DFT results

scheelite-type lanthanum arsenate
functional: HSE
unit cell volume: 318.7 Å³
number of formula units Z: 4

PbSiF8 (C2/m)
functional: HSE06+D3
unit cell volume: 264.0 Å³
number of formula units Z: 2
volume per atom: 13.20 Å³

Ba2AgInTe4 (I-42m)
functional: r²SCAN
unit cell volume (16 atoms): 540.3 Å³
volume per atom: 33.77 Å³

Cs3Ca2F7 (I4/mmm)
functional: r²SCAN
unit cell volume: 484.6 Å³
number of atoms in the cell: 24
volume per atom: 20.19 Å³

Fe6GaGe (P4/mmm)
functional: MACE-MPA-0 (machine-learned potential)
unit cell volume (8 atoms): 97.03 Å³

CsBBr4 (Cmcm)
functional: r2SCAN+rVV10
unit cell volume: 942.0 Å³
number of atoms in the cell: 24

Ba2AuAl4Ge3 (P-4m2)
functional: r²SCAN
unit cell volume (10 atoms): 228.2 Å³

Hf2Ge (I4/mcm)
functional: LDA
unit cell volume: 219.8 Å³
number of atoms in the cell: 12

ZrTiC2 (P-6m2)
functional: LDA
unit cell volume: 43.96 Å³
number of formula units Z: 1

gamma′-Fe2Ni2N
functional: GGA-PBE
unit cell volume: 53.54 Å³
number of formula units Z: 1

LaGa2 (P6/mmm)
functional: GGA-PBE
unit cell volume (3 atoms): 72.97 Å³

FrAuCu2S2 (C2/m)
functional: BEEF-vdW
unit cell volume: 376.1 Å³
number of atoms in the cell: 12
volume per atom: 31.34 Å³

CdHg2Zn2S5 (R3m)
functional: GGA-PBEsol
unit cell volume (hexagonal axes): 679.4 Å³
number of formula units Z: 3

Ho5PdSb2 (Pnma)
functional: r2SCAN+rVV10
unit cell volume (32 atoms): 836.5 Å³

In6GaP6Sb (R3m)
functional: PET-OMAD-S (machine-learned potential)
unit cell volume (hexagonal axes): 1084 Å³
number of formula units Z: 3
volume per atom: 25.80 Å³

In4NAs3 (Pmm2)
functional: PET-OMat-S (machine-learned potential)
unit cell volume (Z = 1): 204.8 Å³

TaSiC2 (P-4m2)
functional: r²SCAN
unit cell volume (4 atoms): 49.38 Å³

SnSi5C3Ge3 (P3m1)
functional: PET-MAD-S 1.6 (machine-learned potential)
unit cell volume (12 atoms): 185.3 Å³

In4PAs2Sb (R3m)
functional: LDA
unit cell volume (hexagonal axes): 681.6 Å³
number of formula units Z: 3

C22H18N4O6S2 (P21/c)
functional: rVV10
unit cell volume: 1012 Å³
number of formula units Z: 2
volume per atom: 9.733 Å³

hafnium digermanide (HfGe2) (Cmcm)
functional: PET-OMAD-S (machine-learned potential)
unit cell volume: 209.2 Å³
number of formula units Z: 4
volume per atom: 17.43 Å³

FeCoAl3 (P4mm)
functional: r²SCAN
unit cell volume: 482.0 Å³
number of formula units Z: 8

Fe2CoNiPt2 (Amm2)
functional: EAM (force field)
unit cell volume (12 atoms): 141.7 Å³

C16H12S2 (P21)
functional: r2SCAN+D3(BJ)-ATM
unit cell volume: 624.5 Å³
number of atoms in the cell: 60
volume per atom: 10.41 Å³